Simulation summary

Ba(ClO₂)₂ (C2/m) by r²SCAN+rVV10 => cell volume 231.7 Å³, number of formula units Z 2, volume per atom 16.55 Å³
La3Co2 (R-3) by DFT (r2SCAN) => unit cell volume (hexagonal axes) 1124 Å³, number of formula units Z 9, volume per atom 24.98 Å³
B₃NAs₂ (Imm2) by PET-MAD-S 1.6 (machine-learned potential) => unit cell volume (Z = 2) 129.3 Å³, volume per atom 10.77 Å³
K4SiGeP4 (I222) by AM05 => volume of the unit cell 556.0 Å³, number of atoms in the cell 20
alpha-PbO2-type SnO₂ (Pbcn) by DFT (PBE) => volume of the conventional unit cell 147.0 Å³, number of formula units Z 4, volume per atom 12.25 Å³
ZrHg₃ (Pm3̄m) by SCAN => cell volume 84.30 Å³, number of formula units Z 1
rock-salt ZnTe by SOGGA => unit cell volume 177.8 Å³, number of formula units Z 4
NbPd3Au5 (Imm2) by MACE-MPA-0 (machine-learned potential) => cell volume V 306.0 Å³, number of formula units Z 2, volume per atom 17.00 Å³
MnNiGa₂ (P4/mmm) by DFT (PBEsol) => conventional cell volume 49.01 Å³, number of formula units Z 1, volume per atom 12.25 Å³
Rb₂P₃N₃ (Fmmm) by DFT (r2SCAN) => volume of the unit cell (32 atoms) 814.0 Å³
rhombohedral BiAlO3 (R3c) by hybrid DFT (HSE06) => volume of the unit cell (hexagonal axes, 30 atoms) 333.3 Å³
RuCoNi₂ (F4̄3m) by DFT (PBE) => volume of the conventional unit cell (16 atoms) 191.9 Å³
Mg₃Au₂Zn (Cmmm) by DFT (r2SCAN) => unit cell volume 207.8 Å³, number of formula units Z 2
SnGeSb₂Te₅ (Cm) by DFT (r2SCAN) => unit cell volume 591.6 Å³, number of atoms in the cell 18
C₁₃H₁₄Cl₂CoN₂ (Imm2) by r²SCAN+rVV10 => cell volume 622.7 Å³, number of atoms in the cell 64
V4MoCAs4 (P3m1) by PET-OMat-S (machine-learned potential) => cell volume (Z = 1) 140.6 Å³
MgSnP2O8 (C2/m) by DFT (PBEsol) => unit cell volume (24 atoms) 274.8 Å³, volume per atom 11.45 Å³
AlBiO₄ (P3₁21) by DFT (PBE) => unit cell volume 300.4 Å³, number of formula units Z 3
Tl₂S (R3) by DFT (PBEsol) => cell volume V (hexagonal axes) 2291 Å³, number of formula units Z 27
Ni₄SeTe₃ (P6̄m2) by DFT (PBE) => cell volume V 142.7 Å³, number of atoms in the cell 8
Y₂GeCl₂ (R3̄m) by vdW-DF-C09 => cell volume (hexagonal axes) 380.2 Å³, number of formula units Z 3
lenaite (AgFeS₂) by DFT (r2SCAN) => volume of the unit cell (16 atoms) 332.3 Å³
B20 CoSi (P2₁3) by AM05 => volume of the conventional unit cell 84.23 Å³, number of formula units Z 4
CdBeSSe (P3m1) by DFT (PBE) => volume of the unit cell 85.67 Å³, number of formula units Z 1
La₂Se₃S (Imm2) by DFT (r2SCAN) => volume of the unit cell 349.2 Å³, number of formula units Z 2
YPtZn₂Al (Imm2) by DFT (r2SCAN) => unit-cell volume 181.6 Å³, number of formula units Z 2
PaO₂I (P3̄m1) by r²SCAN+rVV10 => volume of the unit cell (8 atoms) 161.1 Å³
Ba₃Sr₂Ti₅O₁₅ (C2/m) by vdW-DF-cx => volume of the conventional unit cell 615.0 Å³, number of formula units Z 2, volume per atom 12.30 Å³
SrCa₃O₄ (Pm3̄m) by PET-OMat-S (machine-learned potential) => volume of the unit cell (8 atoms) 121.0 Å³, volume per atom 15.13 Å³
LiBaBi (P4/nmm) by DFT (r2SCAN) => unit cell volume 196.3 Å³, number of atoms in the cell 6
Mn₆Fe₇ (R3̄m) by DFT (r2SCAN) => unit-cell volume (hexagonal axes) 500.8 Å³, number of formula units Z 3
NiSnTe₂ (R3̄m) by MACE-MPA-0 (machine-learned potential) => cell volume (hexagonal axes) 291.4 Å³, number of formula units Z 3